DFT results

Sr3GeO5 [P4/ncc], interstitial Ge, in the growth that favours it most | r2SCAN with HSE06 band edges (remark: further charges may be stable) | defect formation energy at the valence band maximum (q = -2) 12.51 eV
Ca4NiO6 [R-3c], La on Ca's site, site 18e at 0.37 0 0.25, in equilibrium with the phases into which the crystal would decompose | r2SCAN with HSE06 band edges (remark: further charges may be stable) | defect formation energy at the valence band maximum (q = +1) -1.28 eV | defect formation energy at the valence band maximum (q = 0) 0.83 eV
cadmium(II) selenide [P6<sub>3</sub>mc], cadmium monovacancy, Wyckoff position 2b at (1/3, 2/3, 0.25), growth conditions that minimize the defect formation energy | r2SCAN+rVV10 with HSE06 band edges (remark: further charges may be stable) | defect formation energy at the valence band maximum (q = +4) 2.51 eV | defect formation energy at the valence band maximum (q = +3) 1.83 eV | defect formation energy at the valence band maximum (q = +2) 1.55 eV | defect formation energy at the valence band maximum (q = +1) 2.65 eV | defect formation energy at the valence band maximum (q = 0) 2.18 eV | defect formation energy at the valence band maximum (q = -1) 2.47 eV
RuTaSb [F-43m], tantalum monovacancy, Δμ at the growth limit of lowest defect ΔH<sub>f</sub> | r2SCAN with HSE06 band edges | defect formation energy at the valence band maximum (q = +1) 1.63 eV | defect formation energy at the valence band maximum (q = 0) 2.37 eV | defect formation energy at the valence band maximum (q = -1) 3.11 eV | defect formation energy at the valence band maximum (q = -2) 3.86 eV | defect formation energy at the valence band maximum (q = -3) 4.74 eV
cadmium tetraphosphide [P2<sub>1</sub>/c], cadmium monovacancy, Δμ at the growth limit of lowest defect ΔH<sub>f</sub> | r2SCAN with HSE06 band edges (remark: further charges may be stable) | defect formation energy at the valence band maximum (q = -2) 1.55 eV
wurtz-stannite SnCdLi<sub>2</sub>S<sub>4</sub>, substitutional fluorine impurity at the sulfur site, Wyckoff position 2a at (0, 0.34, 0.11), chemical potentials most favourable to the defect | r2SCAN with HSE06 band edges (remark: further charges may be stable) | defect formation energy at the valence band maximum (q = +1) -0.19 eV | defect formation energy at the valence band maximum (q = 0) 1.83 eV | defect formation energy at the valence band maximum (q = -1) 3.74 eV
magnesium orthotellurate [R-3], magnesium-on-tellurium antisite, Wyckoff position 3a at (0, 0, 0), chemical potentials most favourable to the defect | r2SCAN with HSE06 band edges | defect formation energy at the valence band maximum (q = -3) 15.47 eV | defect formation energy at the valence band maximum (q = -4) 19.92 eV
silver(I) selenite [P2<sub>1</sub>/c], oxygen self-interstitial, chemical potentials set by the host's decomposition products | r2SCAN with HSE06 band edges (remark: further charges may be stable) | defect formation energy at the valence band maximum (q = 0) 1.27 eV | defect formation energy at the valence band maximum (q = -1) 3.98 eV | defect formation energy at the valence band maximum (q = -2) 6.21 eV